{"compound": "amorphous Hf0.9Mg0.1O1.9 on InSb", "method": "r2SCAN", "remark": "a learned potential made the glass; this method failed its lab check", "dielectric film density [g/cm^3]": 8.674, "electronic contribution to the insulator's dielectric constant": 4.077}
{"compound": "Al0.6Mg0.4O0.95N0.24 on a 4H-SiC substrate", "method": "r2SCAN", "remark": "a learned potential made the glass", "dielectric film density [g/cm^3]": 2.835, "electronic contribution to the insulator's dielectric constant": 2.999}